Ba2Ag4ZnIn3 (P-4m2, tetragonal)
functional: DFT (r2SCAN)
absorptive part of the interband relative permittivity at 3 eV: 4.8
absorptive part of the interband relative permittivity at 5 eV: 4.8

Nd3Co13B2 (P6/mmm)
functional: DFT (r2SCAN)
principal EFG component Vzz at the B site: -0.40 ×10²¹ V/m²
asymmetry parameter of the electric field gradient at B: 0.00
B quadrupolar coupling constant CQ (absolute value): 0.391 MHz
max. NQR freq. (B): 0.195 MHz

Co3Ga (Fm-3m, cubic)
functional: DFT (PBEsol)
majority-spin plasma energy: 5.3 eV
majority-spin DOS at EF: 0.21 per eV per atom
majority-spin electron–phonon coupling constant λ: 0.21
transport e-ph coupling strength of majority-spin electrons: 0.24
minority-spin plasma energy: 2.1 eV
Fermi-level DOS of minority-spin electrons: 0.99 per eV per atom

ZrPtAl (P-62c, hexagonal)
functional: DFT (r2SCAN)
DOS(EF): 0.64 per eV per atom

titanium monoaluminide (TiAl) (Pmma, orthorhombic)
functional: r2SCAN+SOC
μ_orb of Ti (spins ∥ a): -0.007 Bohr magnetons

BeSnAsP (I212121), (001) surface, ending in half a plane of As over BeSn, from the bulk band edges
functional: hybrid DFT (HSE06)
surface electron affinity (EA): 4.06 eV

B1 sodium iodide
functional: RPBE
εs: 10.2
observed: static permittivity 7.3

BiSnBS4 (P2_1, monoclinic)
functional: r2SCAN+rVV10
cV(298 K): 0.319 J/(g K)

Sc2SbTe (P6_3/mmc, hexagonal), (10-12) face
functional: DFT (r2SCAN)
vacuum work function: 2.95 eV

NaDyS2 (R-3m, rhombohedral)
functional: DFT (r2SCAN)
average phonon frequency of the Na atoms: 152 cm-1
average phonon frequency of the Dy atoms: 108 cm-1
average phonon frequency of the S atoms: 228 cm-1

Be2InO2(PO4) (C2/c)
functional: DFT (r2SCAN)
number of electrons in occupied 5s states per In atom: 0.5
DOS-weighted average of E − E_VBM over occupied In 5s states: -4.89 eV
number of electrons in occupied 5p states per In atom: 0.7
DOS-weighted average of E − E_VBM over occupied In 5p states: -3.32 eV
number of electrons in occupied 3p states per P atom: 1.1
DOS-weighted average of E − E_VBM over occupied P 3p states: -5.44 eV

Hf3Mn4Si4 (Immm, orthorhombic)
functional: DFT (r2SCAN)
volume per atom: 15.1 A^3/atom

VCrFe4 (F-43m, cubic)
functional: DFT (PBEsol)
remark: doubtful; without LO-TO splitting
highest-frequency Γ mode without LO–TO splitting: 382 cm-1

HgPuV2O8 (C2/m, monoclinic)
functional: r2SCAN+U
E_above_hull: 28 meV per atom
volumetric mass density: 5.51 g cm⁻³

K2U7O22 (Pbam, orthorhombic)
functional: hybrid DFT (HSE06)
calculated electronic band gap: 3.45 eV

Nb7B6C3 (Cmmm)
functional: DFT (r2SCAN)
plasma frequency: 3.04 eV
square root of the mean-square Fermi velocity: 4.62 ×10⁵ m/s
resistivity–mean free path product (ρλ): 26.8 ×10⁻¹⁶ Ω m²
smallest intraband plasma frequency: 2.08 eV
maximum plasma frequency: 3.58 eV
product of resistivity and electron mean free path along the most favourable axis: 20.4 ×10⁻¹⁶ Ω m²